DFT results

formula	space group	theory	remark	result
orthorhombic Al2MgAs2S	Cmc2_1	DFT-HSE06	-	volume of the conventional unit cell (24 atoms) 549.8 Å³
CuBe2AlTe4	I-42m	r²SCAN+rVV10	-	volume of the conventional unit cell (16 atoms) 395.2 Å³
tetragonal Hg3Pb3S2Te4	P4mm	PET-OMat-S (machine-learned potential)	-	volume of the conventional unit cell (12 atoms) 372.4 Å³; volume per atom 31.04 Å³
Na2WO4	Fd-3m	vdW-DF3-opt2	-	volume of the conventional unit cell 755.4 Å³; number of atoms in the cell 56; volume per atom 13.49 Å³
tetragonal In3HgIr4	P4/mmm	MACE-MPA-0 (machine-learned potential)	doubtful: it relaxed to a cell whose proportions differ from the given one's by over 8%	volume of the conventional unit cell 137.6 Å³; number of formula units Z 1
CuInMo2O8	C2/m	DFT-r2SCAN	-	volume of the conventional unit cell 381.6 Å³; number of formula units Z 2
Zn3WN4	Pmn21	DFT-HSE06	-	volume of the conventional unit cell (Z = 2) 196.6 Å³; volume per atom 12.29 Å³
tetragonal SnVO4	I4_1md	DFT-PBEsol	-	volume of the conventional unit cell 262.4 Å³; number of atoms in the cell 24
K2TiRuO6	Amm2	MACE-MPA-0 (machine-learned potential)	-	volume of the conventional unit cell (Z = 2) 305.8 Å³
tetragonal Sr2Ca2SiGe	P-4m2	PET-MAD-S 1.6 (machine-learned potential)	-	volume of the conventional unit cell 203.1 Å³; number of formula units Z 1
Mo3WO8F8	Imm2	rev-vdW-DF2	-	volume of the conventional unit cell 522.1 Å³; number of formula units Z 2
(CH6N3)(BF4)	R3m	r²SCAN+rVV10	-	volume of the conventional unit cell (hexagonal axes) 387.0 Å³; number of atoms in the cell 45